Computed values

Ag2P2O7 in C2/c | r²SCAN | mean on site force constant (Ag): 201 N/m | mean on site force constant (P): 913 N/m | mean on site force constant (O): 336 N/m
GdMgScO4 in Pnma, temperature: 300 | r²SCAN | share of the heat-carrying phonons' scattering that is by four-phonon collisions at 300 K by the Boltzmann equation in r2SCAN: 7.0 % | free path beyond which half of the heat is carried at 300 K by the Boltzmann equation in r2SCAN: 16.5 nm
YAM (yttrium aluminum monoclinic) | r²SCAN | electron Frohlich coupling: 2.22 | electron polaron binding: 151 meV | electron polaron mass: 0.77 m_e | mean longitudinal polar phonon: 66 meV
orthorhombic Cd3 S2 Te2 Zn1 in #25 | PBEsol+D3(BJ) | mean electron effective mass: 0.07 electron masses
rhombohedral Al2 Au4 Sc1 Zn1 in #166 | r²SCAN | states at Fermi level with spin-orbit coupling: 0.37 per eV per atom
trigonal Al6 As1 N4 P1 in #156 | HSE | density of states within about 0.4 eV of the Fermi level: 0.049 states/eV per atom
trigonal Mo3 S2 Sn1 Te6 in #156 | r2SCAN+rVV10 | volume: 24.6 Å³ per atom
tetragonal B1 Ca1 Co2 P1 in #107 | r²SCAN | quadrupole coupling size (Co): 20.4 MHz | highest NQR line (Co): 4.36 MHz | field gradient Vzz (B): 1.44 ×10²¹ V/m² | field gradient's asymmetry (B): 0.00 | quadrupole coupling size (B): 1.41 MHz | highest NQR line (B): 0.706 MHz